Calculated properties

Crystal & Symmetry & Theory & Electron band mass [m_e] \\
\hline
TlBaTeBr & No. 166 & r²SCAN+rVV10 & 1.00 \\